Rb₂TaBr₆ (Fm3̄m) by r2SCAN+rVV10 => conduction-band effective mass 1.70 m0
Al₅PAs₃Sb (R3m) by DFT-PBEsol => conduction-band effective mass 0.33 m0
SrGeF₆ (Fm3̄m) by DFT-r2SCAN => conduction-band effective mass 0.64 m0
Li₅SbS₄ (Immm) by DFT-r2SCAN => conduction-band effective mass 0.51 m0
SnGe₃Se₄ (Pm) by mTASK => conduction-band effective mass 0.25 m0
Sr₃(BH₄)₃(BO₃) (Cmc2₁) by DFT-r2SCAN => conduction-band effective mass 0.84 m0
InAl₃B₂N₆ (P3m1), at 10 GPa by GLLB-SC => conduction-band effective mass 0.71 m0
RaNiH₆ (R3̄m) by DFT-r2SCAN => conduction-band effective mass 0.51 m0
C₁₅H₁₂BrClN₂O₃ (Cc) by r2SCAN+rVV10 => conduction-band effective mass 2.00 m0
Li₂CdPbO₄ (I4̄2m) by DFT-PBEsol => conduction-band effective mass 0.20 m0
K₂MnAuBr₆ (I4/m) by r2SCAN+U+rVV10 => conduction-band effective mass 0.63 m0
GaPSe₄ (P4̄2c) by r2SCAN+rVV10 => conduction-band effective mass 0.76 m0
Rb3Np2PuTe6 (P-31m) by r2SCAN+rVV10 => conduction-band effective mass 38.00 m0
C₅H₁₀BrN₃O (P1̄) by r2SCAN+rVV10 => conduction-band effective mass 2.50 m0
BiCdO₂F (P2₁/m) by r2SCAN+rVV10 => conduction-band effective mass 0.92 m0
Au₂CdSiTe₄ (I4̄2m) by DFT-HSE06 => conduction-band effective mass 0.04 m0
Pb₂ZrO₂Se₂ (I4/mmm) by DFT (LDA) => conduction-band effective mass 0.24 m0
Zn4BeS5 (I-4m2) by HSE06 with spin-orbit coupling where it matters, over all directions => conduction-band effective mass 0.25 m0
Cs₄HTeCl (I4mm) by r2SCAN+rVV10 => conduction-band effective mass 0.46 m0
Cd₅Te₄Se (P3m1) by r2SCAN+rVV10 => conduction-band effective mass 0.14 m0
CdZn4Se5 (I-4m2) by TASK => conduction-band effective mass 0.16 m0
CaBi₂InO₆ (R3) by DFT-r2SCAN => conduction-band effective mass 1.90 m0
MgCdH₂O₂F₂ (Pm) by DFT-r2SCAN => conduction-band effective mass 0.45 m0
SrPb₃O₄ (I4mm) by r2SCAN+rVV10 => conduction-band effective mass 0.43 m0
SrAlAmO₄ (I4mm) by DFT-r2SCAN => conduction-band effective mass 12.00 m0
Al₆Si₅ (R3̄c), at 5 GPa by vdW-DF3-opt2 => conduction-band effective mass 0.23 m0
Ga₂BNP₂ (Cm) by DFT-PBEsol (remark: doubtful: the gap is so narrow that the bands may be inverted) => conduction-band effective mass 0.34 m0
Sr(OH)Cl (P6₃mc) by DFT-r2SCAN => conduction-band effective mass 0.43 m0
AgAlS₂ (P3m1) by DFT (LDA) => conduction-band effective mass 0.36 m0
BaSn₂Te₃ (C2/c) by r2SCAN+rVV10 => conduction-band effective mass 0.36 m0
CS2 (Pbcn) by SCAN+rVV10 (remark: doubtful) => conduction-band effective mass 1.62 m0
Ra₂ScO₃F (I4mm) by DFT-r2SCAN => conduction-band effective mass 0.49 m0